Calculated properties

formula  symmetry  system  functional  result
GaFe2  P-3m1  -  PBEsol+DMFT  highest long-lived on-site d-electron moment in the paramagnetic (PM) phase 1.740 Bohr magnetons; instantaneous d-shell moment (maximum over sites) 2.284 Bohr magnetons
Zr2MoHfSi4  Pmmm  -  PBEsol+DMFT  highest long-lived on-site d-electron moment in the paramagnetic (PM) phase 0.193 Bohr magnetons; instantaneous d-shell moment (maximum over sites) 1.744 Bohr magnetons; quasiparticle mass enhancement 1.060
PdLiCsF6  P312  -  PBEsol+DMFT  highest long-lived on-site d-electron moment in the paramagnetic (PM) phase 0.006 Bohr magnetons; instantaneous d-shell moment (maximum over sites) 1.004 Bohr magnetons
Nb2CrCN2  Immm  +1.5% biaxial strain in the (010) plane  PBEsol+DMFT  highest long-lived on-site d-electron moment in the paramagnetic (PM) phase 2.306 Bohr magnetons; instantaneous d-shell moment (maximum over sites) 2.761 Bohr magnetons